Computed values

We ran HISS on Fe5Co4Si3 (space group Imm2) and found that its unit-cell volume (24 atoms) is 271.1 Å³ and its volume per atom is 11.29 Å³.

When Hf5Ge2Si2 (space group Cmce, No. 64) is calculated with r²SCAN, the unit cell volume (Z = 4) is 666.0 Å³.

We ran LDA on zinc-blende GaN (space group F-43m, No. 216) and found that its cell volume (8 atoms) is 89.33 Å³.

We ran r²SCAN+D3(BJ) on La3YPSbBi2 (space group Pm) and found that its volume of the conventional unit cell (8 atoms) is 258.1 Å³.